First-principles data

CaV<sub>4</sub>O<sub>9</sub> (P4/n)
functional: r2SCAN+U
mass density at 300 K: 3.68 g/cc
bulk modulus without zero-point or thermal effects: 51 GPa